DFT results

CoSbSc [F-43m, No. 216] | r2SCAN | largest atomic moment 0.92 μB | magnetisation 0.00 T | size of the spin polarisation at Fermi level 0.00 % | lead of parallel spins over the best other order -8.9 meV per magnetic atom
H₆LaY₂ [P4/mmm, No. 123] | r2SCAN | density 4.65 g/cm³ | energy above competing phases 11 meV/atom | cohesive energy 3.68 eV/atom | states at Fermi level 0.25 per eV per atom
Zn3PBr2Cl [Pm] | r2SCAN+rVV10 | electron mass (at 18° from [10−1]) 0.29 m_e | electron mass (across that direction) 0.27 m_e
NaAlH3BP2O10 [C2/c] | HSE06 | computed band gap 8.01 eV
CdCl₅RbSn [C2/c, No. 15] | r2SCAN+rVV10 | nearest neighbours (Cd–Cl) 2.46 Å | nearest neighbours (Sn–Cl) 2.73 Å | nearest neighbours (Rb–Cl) 3.20 Å
Mg7InSn2 [I4/mmm] | r2SCAN | elastic constant (C11) 82.5 GPa | elastic constant (C12) 20.0 GPa | elastic constant (C13) 32.8 GPa | elastic constant (C33) 66.9 GPa | elastic constant (C44) 26.8 GPa | elastic constant (C66) 12.7 GPa
CaCo₄Cu₃O₁₂ [Im-3, No. 204] | r2SCAN+U | states at the Fermi level 0.39 per eV per atom
B₂Na₃O₆Sc [P2₁/c, No. 14] | r2SCAN | quadrupole coupling size (B) 2.63 MHz | highest NQR line (B) 1.31 MHz